DFT (r2SCAN) gives Cs2Rb2BeAsP (R3m) (+0.75% biaxial strain in the (0001) plane) a wavenumber of the lowest-lying optical phonon at the Brillouin zone centre (negative if imaginary) of 31.45 cm⁻¹, an average ε$_∞$ of 4.343 and a long-wavelength refractive index n$_∞$ averaged over polarisation directions of 2.084. DFT (r2SCAN) gives LiSrMgSn$_2$ (I$\bar{4}$m2, tetragonal) a Drude plasma energy ħΩ_p of 3.84 eV, an RMS Fermi velocity of 7.95 ×10⁵ m/s, a bulk resistivity × electron mean free path of 26.8 ×10⁻¹⁶ Ω m², a minimum plasma frequency of 3.21 eV, a ħω_p (max) of 4.12 eV and a product of resistivity and electron mean free path along the most favourable axis of 24.2 ×10⁻¹⁶ Ω m². PBE+D3, Reuss's bound, as under hydrostatic pressure predicts that antigorite m = 17 (Mg$_{48}$Si$_{34}$O$_{85}$(OH)$_{62}$) (remark: it relaxed far from the starting structure) has a bulk modulus B of 62 GPa. DFT (r2SCAN) predicts that Ti$_4$Ta$_2$Nb$_2$Mo (P$\bar{1}$, triclinic) has an unsigned quadrupole coupling constant (QCC) of Nb of 23.5 MHz, a highest-frequency Nb NQR line of 3.89 MHz, a principal component of the electric field gradient at the molybdenum site of -4.89 ×10²¹ V/m², a molybdenum electric field gradient (EFG) asymmetry parameter of 0.75, an unsigned quadrupole coupling constant (QCC) of Mo of 2.60 MHz and a highest-frequency Mo NQR line of 0.718 MHz. DFT (r2SCAN) gives Ir$_2$NiGe (Fmmm, orthorhombic) a Drude plasma energy ħΩ_p of 2.18 eV, an RMS Fermi velocity of 2.03 ×10⁵ m/s, a bulk resistivity × electron mean free path of 24.6 ×10⁻¹⁶ Ω m², a minimum plasma frequency of 1.71 eV, a ħω_p (max) of 2.61 eV and a product of resistivity and electron mean free path along the most favourable axis of 18.0 ×10⁻¹⁶ Ω m². hybrid DFT (HSE06) predicts that Ru$_3$PtAl$_4$ (R$\bar{3}$m, rhombohedral) has a N(E) within ~0.4 eV of E$_F$ of 0.204 states/eV per atom. DFT (LDA) gives BiSc$_3$Se$_6$ (Pm, monoclinic) an average volume per atom of 23.9 Å^3/atom. DFT (r2SCAN) predicts that ScRuB$_2$ (Pnma, orthorhombic) has a nearest-neighbour B–B distance of 1.74 Å, a first-neighbor distance r(Ru–B) of 2.17 Å and a first-neighbor distance r(Sc–B) of 2.48 Å. DFT (r2SCAN) gives NbTa2Mo6 (P-31m) a N(E) within ~0.2 eV of E$_F$ of 0.469 states/eV per atom. r²SCAN with HSE06 band edges predicts that a Br$_{\mathrm{S}}$ center in ZrP$_2$S$_6$ (P4$_2$/m, tetragonal) (site 8k at 0.21 0.31 0.18, in the growth that favours it most) has a formation energy E$_f$ of the defect with charge +1 for a Fermi level at the top of the valence band of -0.12 eV and a formation energy E$_f$ of the defect with charge -1 for a Fermi level at the top of the valence band of 3.44 eV. r²SCAN+U+rVV10 predicts that Cu$_2$NpI$_6$ (C2/m, monoclinic) has a Drude plasma energy ħΩ_p of 1.00 eV, an RMS Fermi velocity of 1.63 ×10⁵ m/s, a bulk resistivity × electron mean free path of 96.4 ×10⁻¹⁶ Ω m², a minimum plasma frequency of 0.31 eV, a ħω_p (max) of 1.27 eV and a product of resistivity and electron mean free path along the most favourable axis of 65.5 ×10⁻¹⁶ Ω m². DFT (r2SCAN) gives Sr$_3$Au$_4$Zn$_4$ (Immm, orthorhombic) a small-sphere absorption in water over the 400–700 nm range of 26 μm²/μm³ and a small-sphere absorption in water over the 700–1350 nm range of 5.4 μm²/μm³. DFT (r2SCAN) predicts that Ti$_5$NbBi$_2$ (I4/mmm, tetragonal) has a principal component of the electric field gradient at the niobium site of 10.6 ×10²¹ V/m², a niobium electric field gradient (EFG) asymmetry parameter of 0.01, an unsigned quadrupole coupling constant (QCC) of Nb of 81.7 MHz, a highest-frequency Nb NQR line of 13.6 MHz, a principal component of the electric field gradient at the bismuth site of -2.91 ×10²¹ V/m² and a bismuth electric field gradient (EFG) asymmetry parameter of 0.11. DFT (r2SCAN) gives Pd$_3$Ga (P6$_3$/mmc, hexagonal) an average volume per atom of 14.7 Å^3/atom. DFT (r2SCAN) predicts that Ag$_6$ZnIn$_3$ (P2$_1$/m, monoclinic) has an average volume per atom of 18.6 Å^3/atom. hybrid DFT (HSE06) predicts that TiNbMoRu (F-43m) has a bulk modulus B of 234 GPa. DFT (r2SCAN) predicts that Ba3Al2Ge4 (C2/m) has a resistivity–mean free path product along the worst axis of 659 ×10⁻¹⁶ Ω m². PET-OMAD-S (machine-learned potential) predicts that La$_3$RuSi (Pm$\bar{3}$m, cubic) has an isotropic shear modulus μ (Hill approximation) of 12.03 GPa, a Young's modulus (Voigt–Reuss–Hill average) of 33.57 GPa, an elastic modulus C$_{11}$ of 88.81 GPa, an elastic modulus C$_{12}$ of 35.42 GPa, an elastic modulus C$_{44}$ of 6.59 GPa and an isotropic Poisson ratio (VRH) of 0.395. DFT (r2SCAN) gives Ni$_4$Zn (I4/m, tetragonal) a min ω$_{opt}$(Γ) of 185 cm⁻¹ and an ω$_{max}$(Γ) without LO-TO splitting of 268 cm⁻¹. DFT (r2SCAN) gives Sc6SnP2S3 (C2/m) an elastic constant C$_{44}$ of 81.3 GPa, an elastic constant C$_{55}$ of 51.8 GPa, an elastic constant C$_{66}$ of 49.8 GPa, an elastic constant C$_{15}$ of 13.6 GPa, an elastic constant C$_{25}$ of -7.6 GPa and an elastic constant C$_{35}$ of -8.5 GPa. DFT (LDA) predicts that ordered Zn$_{0.5}$Hg$_{0.5}$Se (Cm, monoclinic) has a formation enthalpy of -0.42 eV atom⁻¹. HSE06 + spin-orbit coupling predicts that negative charge carriers (e⁻) in TiGeO$_4$ (Cmmm, orthorhombic) has a peak relaxation-time-normalized power factor at 300 K of 3.4 ×10¹⁰ W/(m K² s), a peak relaxation-time-normalized power factor at 600 K of 10 ×10¹⁰ W/(m K² s) and a peak relaxation-time-normalized power factor at 900 K of 22 ×10¹⁰ W/(m K² s). DFT (r2SCAN) gives ScRe$_2$ (Fd$\bar{3}$m, cubic) a formation enthalpy of -0.35 eV atom⁻¹. DFT-PBEsol gives the (010) surface of AuAg4Sn (Amm2) (9.2 Å film) an E$_{vac}$ − E$_F$ of 4.42 eV. DFT (r2SCAN) predicts that Mn$_2$Au$_3$Al$_3$ (P6$_3$/mcm, hexagonal) has a saturation magnetisation μ_0M_s of 0.68 T and a spin polarization at the Fermi level of -19 %. Boltzmann equation in r²SCAN predicts that ZnCo2O4 (P4122) has an off-diagonal share of the lattice thermal conductivity at 300 K from r2SCAN Boltzmann transport of 3.05 % and an average phonon linewidth-to-frequency ratio at 300 K from the Boltzmann transport equation with r2SCAN of 1.44 %. DFT (r2SCAN) predicts that La$_2$C$_2$Cl (C2/c, monoclinic) has an average QTAIM atomic volume of La of 22.8 Å^3, an average QTAIM atomic volume of C of 15.1 Å^3 and an average QTAIM atomic volume of Cl of 29.8 Å^3. DFT (r2SCAN) gives a neutral Ge vacancy in CaGeO3 wollastonite (P-1) (site 2i at 0.23 0.11 0.32, Ge-rich) a change in total magnetic moment of 0.0 μ_B. DFT-PBEsol gives WPt2 (I4/mmm) a formation enthalpy of -0.22 eV atom⁻¹. hybrid DFT (HSE06) gives Cs2Sr3Cl8 (C2/m) a calculated E$_g$^dir of 6.64 eV and a calculated energy gap including spin-orbit interaction of 6.51 eV. hybrid DFT (HSE06) predicts that Sr$_2$Ca$_2$Zn$_2$Bi$_3$As (Cm, monoclinic) (remark: doubtful: it includes the strain energy of another functional's geometry) has a mixing energy relative to SrCaZnAs$_2$ and SrCaZnBi$_2$ in the Cmc21 structure of 10.72 meV atom⁻¹. r²SCAN+rVV10 predicts that C$_{16}$H$_{18}$O$_3$ (P2$_1$, monoclinic) has an occupation n_2p per C atom of 2.8, a centre of gravity of the occupied C 2p states with respect to the top of the valence band of -4.87 eV, an occupation n_1s per H atom of 0.7, a centre of gravity of the occupied H 1s states with respect to the top of the valence band of -5.25 eV, an occupation n_2p per O atom of 4.5 and a centre of gravity of the occupied O 2p states with respect to the top of the valence band of -3.88 eV.